DFT results

Compound  Space group  Theory  Net magnetic moment [μB per formula unit]
Be2GeSiN4  I-42m  r2SCANh  0.00
La2Mn3Ge5  Ibam  DFT-r2SCAN  0.00